{"formula": "Hf17.6La7.6Zr6.1Al4.7O60.1N3.8 glass", "xc": "r2SCAN+rVV10", "remark": "a learned potential made the glass", "vibrational specific heat (harmonic, T = 100 K) [J/(g K)]": 0.137, "vibrational specific heat (harmonic, T = 150 K) [J/(g K)]": 0.204, "vibrational specific heat (harmonic, T = 200 K) [J/(g K)]": 0.256, "vibrational specific heat (harmonic, T = 250 K) [J/(g K)]": 0.294, "vibrational specific heat (harmonic, T = 300 K) [J/(g K)]": 0.322, "vibrational specific heat (harmonic, T = 400 K) [J/(g K)]": 0.358}
{"formula": "Ti-Si-La-O glass (cation ratio Ti:Si:La = 63:24:13)", "xc": "r2SCAN+rVV10", "remark": "a learned potential made the glass", "vibrational specific heat (harmonic, T = 500 K) [J/(g K)]": 0.732, "vibrational specific heat (harmonic, T = 600 K) [J/(g K)]": 0.764}